DFT results

| compound | space group | case | theory | remark | result |
|---|---|---|---|---|---|
| V₅Sb₄ (vanadium antimonide) | I4/m | (110) facet, 20.7 Å thick | r²SCAN+D3(BJ)+SOC | - | work function 4.4 eV |
| CsRb2GaBi2 | Ibam | - | r²SCAN+rVV10 | - | field gradient Vzz (Bi) -57.7 ×10²¹ V/m²; field gradient's asymmetry (Bi) 0.43; quadrupole coupling size (Bi) 589 MHz; highest NQR line (Bi) 96.6 MHz |
| Zr-Nb-Mn compound ZrNb₃Mn₈ | P-4m2 | double counting: fixed, bands: r2scan, kelvin: 600 | r²SCAN+DMFT at 600 K with a fixed double counting, paramagnetic | - | paramagnet's gap by DMFT 0.0 eV; paramagnet's largest lasting local moment along one axis by DMFT 1.00 μB; largest instantaneous local moment along one axis by DMFT 2.28 μB |
| Mg₂Zn₃SSe₄ | R3m | (10-10) biaxial strain, ε∥ = +1.6%, ε⊥ = 0 | DFT-r2SCAN | without LO-TO splitting | top optical phonon 325 cm⁻¹ |
| Al₃NP₂ | P3m1 | -1% isotropic strain within the (0001) plane | PET-OMat-S+D3(BJ) (machine-learned potential) | - | volume 16 Å³ per atom |
| LiCoO2 | Fd-3m | - | r²SCAN+U | - | calculated band gap 3.0 eV |
| La₂Pd₄CuAs₃ (lanthanum palladium copper arsenide) | P-4m2 | - | DFT-r2SCAN | - | field gradient Vzz (La) -0.43 ×10²¹ V/m²; field gradient's asymmetry (La) 0.50; quadrupole coupling size (La) 2.16 MHz; highest NQR line (La) 0.452 MHz; field gradient Vzz (Cu) 3.38 ×10²¹ V/m²; field gradient's asymmetry (Cu) 0.00 |
| Cu₃Co₃Te₈ (copper cobalt telluride) | R-3m | - | DFT-r2SCAN | - | states at Fermi level with spin-orbit coupling 0.40 per eV per atom |
| Ag₃Bi₃SnS₈ (silver bismuth tin sulfide) | R-3m | - | DFT-HSE06 | - | electronic permittivity 11.3; refractive index 3.36; birefringence 0.587; reflectance below the gap 0.293; electronic polarisability 64.5 Å³ per formula unit |
| Cu₂HgSiTe₃Se | Cm | - | r²SCAN + spin-orbit coupling | The undoped crystal's own electrons and holes change the coefficient by 10 μV/K or more up to 10¹⁸ per cm³ at 300 K, up to 10¹⁹ at 600 K and up to 10²⁰ at 900 K, and the second set's often at heavier doping and lower temperature too. Those values, of which some even have their sign reversed, hang on the gap, and on giving electrons and holes the same relaxation time. r2SCAN usually makes a gap too narrow. HSE06 gives these bands a gap of 0.59 eV | undoped Seebeck coefficient (third, 300 K) -97 μV/K; undoped Seebeck coefficient (third, 600 K) -43 μV/K; undoped Seebeck coefficient (third, 900 K) -23 μV/K |
| NpBr₂Cl₃ | Imm2 | - | r²SCAN+rVV10 | - | band centre from the valence band top (filled shells, Cl 3p) -2.11 eV |
| TiAl3-type Pd₃In | I4/mmm | Cu replacing In, substitution level 1/8 | MACE-MPA-0 (machine-learned potential) | - | substitution energy 1.6 eV |
| Pd-Ag-Au compound PdAgAu₂ | P4/mmm | - | DFT-r2SCAN | - | shear modulus 32.7 GPa; Young's modulus 91.3 GPa; Poisson ratio 0.40; density 15.1 g/cm³; hydrostatic bulk modulus 147 GPa; universal anisotropy index 1.1 |
| V₃CAs | Cmcm | rich: C | DFT-PBEsol | - | surface energy of the lowest termination of the easiest face at the C-rich limit 1.52 J/m² |
| KCeAgTe₃ (potassium cerium silver telluride) | P2₁/m | - | r²SCAN+rVV10 | - | nearest neighbours (Ag–Te) 2.82 Å; nearest neighbours (Ce–Te) 3.03 Å; nearest neighbours (K–Te) 3.53 Å |
| Y-Mg-Pd-Ga compound Y₂MgPd₄Ga₃ | P-4m2 | - | DFT-r2SCAN | - | states at the Fermi level per eV per atom of its element (Y 4d) 0.86; states at the Fermi level per eV per atom of its element (Pd 4d) 0.22; states at the Fermi level per eV per atom of its element (Ga 4s) 0.049; states at the Fermi level per eV per atom of its element (Ga 4p) 0.56 |